[DFT-r2SCAN] orthorhombic TiWTa₂Si₄ [Pmm2]: unit cell volume = 122.7 Å³, number of formula units Z = 1, volume per atom = 15.34 Å³
[DFT-r2SCAN] tetragonal InY₃N₄ [I4/mmm]: unit cell volume (Z = 2) = 227.6 Å³
[DFT-HSE06] cubic Ir₂HfMg [Fm3̄m]: unit cell volume = 254.2 Å³, number of atoms in the cell = 16, volume per atom = 15.89 Å³
[r2SCAN+rVV10] hexagonal AuBaAs [P6̄m2]: unit cell volume (3 atoms) = 81.18 Å³
[DFT-r2SCAN] orthorhombic Li₆GeSi₂O₉ [Cmc2₁]: unit cell volume (72 atoms) = 721.4 Å³
[DFT-r2SCAN] Sc2Pt4GaGe [Amm2]: unit cell volume = 265.1 Å³, number of formula units Z = 2
[DFT-HSE06] cubic Al₄Li₄Na₁₂GeTe₁₂ [I23]: unit cell volume = 1917 Å³, number of formula units Z = 2
[DFT-r2SCAN] tetragonal Cu₄SmP₂ [P4₂/mnm]: unit cell volume (Z = 2) = 201.0 Å³